* monoclinic Mn$_3$FeB$_3$C (space group Pm, #6): r2SCAN+rVV10 unit-cell volume 66.29 Å³, number of atoms in the cell 8
* cubic MgMn$_3$C (space group Pm-3m, #221): GGA-PBE unit cell volume (Z = 1) 60.45 Å³
* monoclinic In$_6$PBi$_2$Sb$_3$ (space group Cm, #8): GGA-PBEsol cell volume V (24 atoms) 815.4 Å³
* orthorhombic NbPt$_2$ (space group Immm, #71): GGA-PBEsol volume of the conventional unit cell (Z = 2) 93.23 Å³
* B2 WMo (space group Pm-3m, #221): GGA-PBE unit-cell volume 31.95 Å³, number of formula units Z 1
* trigonal MgCdS$_2$ (space group P3m1, #156): GGA-PBE cell volume V 98.23 Å³, number of formula units Z 1
* cubic Ti$_2$WZn (space group Fm-3m, #225): r²SCAN conventional cell volume 248.6 Å³, number of atoms in the cell 16, volume per atom 15.54 Å³
* tetragonal CaInAlSe$_4$ (space group I-4, #82): SevenNet-0 (machine-learned potential) (remark: doubtful: it relaxed to a cell whose proportions differ from the given one's by over 8%) unit cell volume 439.2 Å³, number of formula units Z 2, volume per atom 31.37 Å³
* RbLi2I3 (space group P-4m2): r2SCAN+rVV10 unit cell volume 211.1 Å³, number of atoms in the cell 6
* monoclinic Ta$_2$Nb$_2$Pt (space group Cm, #8): GGA-PBEsol unit cell volume 168.9 Å³, number of formula units Z 2
* orthorhombic HfTiMo (space group Cmcm, #63): r²SCAN unit cell volume (12 atoms) 216.0 Å³
* orthorhombic InAs (space group Pnnm, #58): r2SCAN+rVV10 volume of the unit cell 224.8 Å³, number of atoms in the cell 8
* Zr2FeSi2 (space group C2/m): HSE03 cell volume 316.9 Å³, number of formula units Z 4
* tetragonal Nb$_{14}$MoRh (space group P4/mmm, #123): r²SCAN unit-cell volume (16 atoms) 279.8 Å³
* tetragonal Ba$_2$Al$_7$Sn (space group P-4m2, #115): optPBE-vdW cell volume 250.5 Å³, number of formula units Z 1, volume per atom 25.05 Å³
* rhombohedral GeSi$_3$ (space group R3m, #160): r²SCAN unit cell volume (hexagonal axes) 248.3 Å³, number of formula units Z 3